Simulation summary

At the PBEsol level, Ge7C (space group Pm, #6) shows a DOS near EF (about ±0.2 eV) of 0.130 states/eV per atom.

According to PBEsol, the (10-10) surface of NiPo (space group P63/mmc) (10.8 Å film) has a DOS near EF (about ±0.2 eV) of 0.572 states/eV per atom.

According to r2SCAN, V2Hf2N3 (space group Imm2, #44) has a DOS near EF (about ±0.2 eV) of 0.538 states/eV per atom.

At the PBEsol level, NiPt4Fe4Mn (space group P4mm, #99) shows a DOS near EF (about ±0.2 eV) of 0.720 states/eV per atom, a spin polarization near the Fermi level of -33.97 % and a largest atomic spin magnetic moment of 3.401 μB.

At the r2SCAN level, PtW (space group P4/nmm, #129) shows a DOS near EF (about ±0.2 eV) of 0.535 states/eV per atom, a Fermi-surface average of vF of 5.480 10⁵ m/s, a direction-averaged Drude plasma frequency of 6.091 eV, an ab-plane unscreened plasma frequency of 6.925 eV, an ωp ∥ c of 3.921 eV and a (ρλ)_avg over directions of 9.556 10⁻¹⁶ Ω m².

At the PBEsol level, FeLiO2 (space group I4_1/amd, #141) shows a DOS near EF (about ±0.2 eV) of 0.648 states/eV per atom, a spin polarization near the Fermi level of -48.10 % and a largest atomic spin magnetic moment of 2.675 μB. When it is measured, the ordered moment is 4.5 μB (tetragonal, for Fe, 77 K).

At the HSE06 level, CoScC2 (space group Amm2, #38) shows a DOS near EF (about ±0.2 eV) of 0.207 states/eV per atom.

At the SCAN+rVV10 level, BiHgLaO (space group P4/nmm, #129) shows a DOS near EF (about ±0.2 eV) of 0.120 states/eV per atom.

According to AM05, In3ZnCo4 (space group P4/mmm, #123) has a DOS near EF (about ±0.2 eV) of 0.667 states/eV per atom.

According to HSE06, BaNi3 (space group R-3m) (+2% uniaxial strain along [0001], other dimensions held) has a DOS near EF (about ±0.2 eV) of 0.563 states/eV per atom, a Fermi-surface average of vF of 4.664 10⁵ m/s, an E(ε) − E(0) of 2.882 meV/atom and a tension-positive uniaxial stress of 2.468 GPa.

At the HSE06 level, HfZnIn2 (space group P4/mmm) shows a DOS near EF (about ±0.2 eV) of 0.269 states/eV per atom, a GH of 52.46 GPa, a Young's modulus E in the Hill approximation of 132.4 GPa, an elastic constant C11 of 160.8 GPa, an elastic constant C12 of 53.73 GPa and an elastic constant C13 of 59.13 GPa.

At the WC level, AuAgK2Te2 (space group P-6m2, #187) shows a DOS near EF (about ±0.2 eV) of 0.030 states/eV per atom.

According to HISS, Mn4FePtPd4 (space group P4mm) (on the lattice of Mn4FePtNi4) has a DOS near EF (about ±0.2 eV) of 0.254 states/eV per atom, a spin polarization near the Fermi level of -18.26 % and a largest atomic spin magnetic moment of 4.375 μB.

According to LAK, Cr5Se4 (space group I4/m, #87) (remark: doubtful: the average over energy may be far from the value at the Fermi level itself, and can even change the other way) has a DOS near EF (about ±0.2 eV) of 0.361 states/eV per atom.

At the LDA level, ReFeAl (space group I4mm) shows a DOS near EF (about ±0.2 eV) of 0.901 states/eV per atom and a Fermi-surface average of vF of 1.751 10⁵ m/s.

At the r2SCAN level, Pd5Fe4 (space group I4/mmm, #139) shows a DOS near EF (about ±0.2 eV) of 0.881 states/eV per atom, a spin polarization near the Fermi level of -70.15 % and a largest atomic spin magnetic moment of 3.314 μB.